Calculated properties

Pt5 Sc3 (space group #123)
functional: DFT-PBE
density: 13.62 g/cc
cohesive energy: 6.06 eV per atom
D(E_F): 0.51 per eV per atom

Br6 Cs2 Na1 Tc1 (space group #225)
functional: r2SCAN+rVV10
density: 4.54 g/cc
energy relative to competing phases: 74 meV/atom
cohesive energy: 3.24 eV per atom

Cs2TeBr6 (space group P-3m1)
functional: r2SCAN+rVV10
density: 4.51 g/cc
energy relative to competing phases: 27 meV/atom
cohesive energy: 2.66 eV per atom

Ga2 Rh3 Y1 (space group #191)
functional: r2SCAN+rVV10
density: 8.91 g/cc
energy relative to competing phases: 22 meV/atom
cohesive energy: 5.47 eV per atom
D(E_F): 0.49 per eV per atom